1. orthorhombic ZrTiAl (Cmcm): r²SCAN convex hull distance ΔE_hull 57 meV/atom, cohesive energy 5.00 eV/atom, DOS(EF) 0.68 per eV per atom, Sommerfeld constant without mass enhancement 4.83 mJ/(mol K²), mass density 4.92 g/cc
2. tetragonal ErFe4Al9Si6 (P42/nmc): r²SCAN convex hull distance ΔE_hull 0.0 meV/atom, DOS(EF) 0.05 per eV per atom, Sommerfeld constant without mass enhancement 2.4 mJ/(mol K²), mass density 4.80 g/cc